{"compound": "Ru-Pt compound RuPt", "space_group": "P4/mmm", "method": "r²SCAN", "unit cell volume [Å³]": 28.70, "number of atoms in the cell": 2, "volume per atom [Å³]": 14.35}